HgAg₂O₂ in P4₃2₁2; r²SCAN; unit cell volume (Z = 4) 324.0 Å³; volume per atom 16.20 Å³
PdPt₂Cr in P4/mmm; SevenNet-l3i5 (machine-learned potential); unit cell volume 59.99 Å³; number of formula units Z 1
SnHfCs₄Cl₁₂ in R3̄m; PET-OMat-S (machine-learned potential); conventional cell volume (hexagonal axes) 1865 Å³; number of formula units Z 3
AlCo₂Ta₂As in Pmn2₁; r²SCAN; unit-cell volume 183.7 Å³; number of atoms in the cell 12
Ir₅Mg₂B₂P in P4/mbm; r²SCAN; cell volume V 252.2 Å³; number of atoms in the cell 20
In₃ZnBa in I4mm; MS1; volume of the conventional unit cell 273.0 Å³; number of atoms in the cell 10
In3GaTe4 in P3m1; r2SCAN+D4; unit cell volume 278.6 Å³; number of atoms in the cell 8
iron disilicide in Fmmm; HSE06; unit cell volume (24 atoms) 296.3 Å³
BiY₂I in P4/mmm; r²SCAN; volume of the conventional unit cell (Z = 1) 122.4 Å³
monocalcium gallate in P2₁/m; r²SCAN; unit-cell volume 164.5 Å³; number of formula units Z 2
Ti6AuTe2 in P-62m; HISS; unit-cell volume 161.8 Å³; number of atoms in the cell 9; volume per atom 17.98 Å³
Ti₂ZnMgO₆ in R3; r2SCAN+rVV10; unit cell volume (hexagonal axes) 305.7 Å³; number of formula units Z 3; volume per atom 10.19 Å³
ordered Mg₀.₅Cd₀.₅Se₀.₅S₀.₅ in P1; GGA-PBEsol; unit cell volume 196.4 Å³; number of atoms in the cell 8; volume per atom 24.55 Å³
Cu₂NiCo in Cmmm; MACE-MPA-0 (machine-learned potential); conventional cell volume (Z = 2) 91.86 Å³
Ir₂NbCd in P4/mmm; HSE06; unit-cell volume 65.35 Å³; number of atoms in the cell 4
SnPb₂Se₄ in Ama2; AM05; cell volume V 812.5 Å³; number of atoms in the cell 28; volume per atom 29.02 Å³
Ti₃Ba₄O₁₀ in Fmm2; HSE06; cell volume (Z = 4) 945.2 Å³
ScPtAs in F-43m; TM; unit cell volume (12 atoms) 227.8 Å³; volume per atom 18.99 Å³
AlSbF₆ in C2/m; GGA-PBEsol; cell volume 239.7 Å³; number of atoms in the cell 16
Hg₂Cd₃S₃Te₂ in I4̄m2; GGA-PBEsol; unit cell volume 571.0 Å³; number of formula units Z 2; volume per atom 28.55 Å³
ScFeLi₂Si₄O₁₂ in C2; r2SCAN+U; cell volume V (Z = 2) 430.4 Å³
ordered ZnGa₁.₅Al₀.₅O₄ in R3̄m; SevenNet-0 (machine-learned potential); unit cell volume (hexagonal axes) 442.8 Å³; number of atoms in the cell 42
ZrNbRe2 in C2/m; r²SCAN; unit-cell volume (Z = 2) 134.2 Å³
Ru7Ir3 in P3m1; GGA-PBEsol; volume of the unit cell 135.2 Å³; number of atoms in the cell 10; volume per atom 13.52 Å³
BeZrIrAl in P42/mmc; r²SCAN; cell volume (Z = 2) 121.4 Å³
In₃ScO₆ in R3; r2SCAN+rVV10; unit cell volume (hexagonal axes) 371.8 Å³; number of atoms in the cell 30
Y₂PTe in R3̄m; r²SCAN; conventional cell volume (hexagonal axes, Z = 3) 311.5 Å³; volume per atom 25.95 Å³
Nb2I6Cl in P-1; r2SCAN+D4; unit cell volume (Z = 2) 615.6 Å³
InScN2 in P3m1; r2SCAN+rVV10; unit cell volume 59.66 Å³; number of formula units Z 1
2H-WSe2 in P63/mmc; r2SCAN+D3(BJ)-ATM; unit cell volume (Z = 2) 124.9 Å³
Ag₂CaP in Cm; GGA-PBEsol; volume of the unit cell (8 atoms) 172.4 Å³
Mg6NbGa12 in R-3; r²SCAN; volume of the unit cell (hexagonal axes) 1015 Å³; number of atoms in the cell 57; volume per atom 17.80 Å³